Simulation summary

DFT (r2SCAN) run on Ag5Pd3 in C2/m finished: unit cell volume (16 atoms) = 260.8 Å³
DFT (r2SCAN) run on AlIn3Sb4 in P3m1, no. 156 finished: unit cell volume = 269.6 Å³, number of atoms in the cell = 8
DFT (r2SCAN) run on Yb2PdPtSb2 in P-4m2 finished: unit cell volume = 141.9 Å³, number of atoms in the cell = 6
r²SCAN+rVV10 run on Ga2Ni4YZr in P-6m2, no. 187 finished: unit cell volume = 120.7 Å³, number of atoms in the cell = 8, volume per atom = 15.08 Å³
SevenNet-l3i5 (machine-learned potential) run on ceria (CeO2) finished: unit cell volume = 163.2 Å³, number of atoms in the cell = 12
DFT-PBEsol run on ZrBeSi in P63/mmc finished: unit cell volume (6 atoms) = 85.55 Å³, volume per atom = 14.26 Å³
SevenNet-l3i5 (machine-learned potential) run on Au2Ba2Sn in C2/m, no. 12 finished: unit cell volume = 322.4 Å³, number of formula units Z = 2, volume per atom = 32.24 Å³
r²SCAN+rVV10 run on LiPS4Zn in I-4, no. 82 finished: unit cell volume (14 atoms) = 292.3 Å³
rev-vdW-DF2 run on In6S4Se2Te3 in Cm, no. 8 finished: unit cell volume (30 atoms) = 817.6 Å³, volume per atom = 27.25 Å³
DFT (r2SCAN) run on InGaAsSb in P3m1 finished: unit cell volume = 114.7 Å³, number of atoms in the cell = 4
SevenNet-0 (machine-learned potential) run on Co2Si3 in P-4c2 finished: unit cell volume (20 atoms) = 245.4 Å³, volume per atom = 12.27 Å³
DFT-PBE run on CsO6ScSe2 in Pnma, no. 62 finished: unit cell volume = 739.6 Å³, number of formula units Z = 4
PET-MAD-S 1.6 (machine-learned potential) run on CuAu-ordered AlGaN2 finished: unit cell volume (4 atoms) = 43.62 Å³
DFT (r2SCAN) run on B4CaNi4 in P42/n, no. 86 finished: unit cell volume (Z = 2) = 186.8 Å³, volume per atom = 10.38 Å³
r²SCAN+rVV10 run on As3CsHg2Mg2 in P-4m2, no. 115 finished: unit cell volume = 213.8 Å³, number of formula units Z = 1
DFT (r2SCAN) run on KMg2NaP2 in P4mm, no. 99 finished: unit cell volume = 139.2 Å³, number of formula units Z = 1